First-principles data

Sr₂Hf₇O₁₆ (R3̄) | r2SCAN0 | unit-cell volume (hexagonal axes, 75 atoms) 928.5 Å³
ZrTiPbO2 (Cmcm) | TM (remark: doubtful) | unit-cell volume 309.5 Å³ | number of atoms in the cell 20
α-PbO (P4/nmm) | rev-vdW-DF2 | unit-cell volume 81.95 Å³ | number of atoms in the cell 4
AlB₇N₈ (Pmm2) | rev-vdW-DF2 | unit-cell volume 151.0 Å³ | number of formula units Z 1
TiCo2Al5 (I4/mmm) | DFT (PBEsol) | unit-cell volume 215.6 Å³ | number of atoms in the cell 16
Sr6AgAu2N (P21/c) | r2SCAN meta-GGA | unit-cell volume (20 atoms) 634.8 Å³ | volume per atom 31.74 Å³
palladium silicide (Pd₂Si) (Fm3̄m) | MACE-MPA-0 (machine-learned potential) | unit-cell volume (Z = 4) 188.4 Å³
K₅AuAs₂ (P6₃/mmc) | r2SCAN+rVV10 | unit-cell volume (Z = 2) 535.7 Å³